Formula  Symmetry  Theory  Result
In$_{5}$GaTeSe$_{5}$  No. 8  HSE06+D3  unit cell volume (24 atoms) 730.6 Å³
Cd5S3Se2  Immm  MACE-MPA-0 (machine-learned potential)  unit cell volume (20 atoms) 440.1 Å³
SrPb2Cl6  P31m  vdW-DF-cx  unit cell volume (9 atoms) 226.3 Å³; volume per atom 25.14 Å³
CaSnTe2  R-3m  DFT-PBEsol  unit cell volume (hexagonal axes) 378.9 Å³; number of atoms in the cell 12; volume per atom 31.57 Å³
SrCaHf$_{2}$O$_{6}$  No. 225  DFT (r2SCAN)  unit cell volume 551.5 Å³; number of formula units Z 4; volume per atom 13.79 Å³
In$_{2}$PSb  No. 160  PET-MAD-S 1.6 (machine-learned potential)  volume of the conventional unit cell (hexagonal axes, 12 atoms) 361.4 Å³; volume per atom 30.12 Å³
SiC  No. 148  DFT (r2SCAN)  cell volume V (hexagonal axes) 514.8 Å³; number of formula units Z 18
Ir  -  DFT (r2SCAN)  unit cell volume 57.17 Å³; number of atoms in the cell 4; volume per atom 14.29 Å³
NbGaAl$_{2}$  No. 139  DFT (r2SCAN)  volume of the unit cell 126.2 Å³; number of formula units Z 2
BaPbHf$_{2}$O$_{6}$  No. 123  DFT (r2SCAN)  unit-cell volume 143.4 Å³; number of formula units Z 1
Ta$_{2}$Nb$_{3}$Ru  No. 65  DFT-PBEsol  volume of the conventional unit cell 402.3 Å³; number of formula units Z 4; volume per atom 16.76 Å³
half-Heusler YPtBi  -  RPBE  unit cell volume (Z = 4) 312.8 Å³
In$_{4}$GaB$_{2}$As$_{7}$  No. 44  DFT (r2SCAN)  volume of the conventional unit cell 639.3 Å³; number of formula units Z 2; volume per atom 22.83 Å³
Mn3Pt7  C2/m  DFT (r2SCAN)  conventional cell volume 299.0 Å³; number of atoms in the cell 20
Ba$_{2}$TcH$_{7}$  No. 8  PET-OMat-S+D3(BJ) (machine-learned potential)  cell volume 277.8 Å³; number of atoms in the cell 20
Y$_{2}$Ru$_{3}$Zn  No. 166  DFT (r2SCAN)  conventional cell volume (hexagonal axes) 320.0 Å³; number of formula units Z 3
CsNdO2  P63/mmc  r²SCAN+rVV10  conventional cell volume (Z = 2) 159.8 Å³
SnSi$_{7}$  No. 160  GFN1-xTB (tight binding)  volume of the unit cell (hexagonal axes, 24 atoms) 552.8 Å³; volume per atom 23.03 Å³
GaAl2BP4  P3m1  GFN1-xTB (tight binding)  cell volume 154.9 Å³; number of formula units Z 1
Cs$_{2}$Pd$_{2}$CoS$_{4}$  No. 69  N12  conventional cell volume 933.9 Å³; number of atoms in the cell 36
RuBe$_{3}$  No. 139  DFT (r2SCAN)  cell volume (16 atoms) 151.2 Å³
PaCoSi  No. 62  DFT (r2SCAN)  cell volume V (Z = 4) 205.6 Å³
PdAsPo  No. 198  r²SCAN+rVV10  unit-cell volume 267.8 Å³; number of atoms in the cell 12; volume per atom 22.32 Å³
PdBe$_{2}$  No. 225  DFT (r2SCAN)  cell volume V (Z = 4) 150.6 Å³; volume per atom 12.55 Å³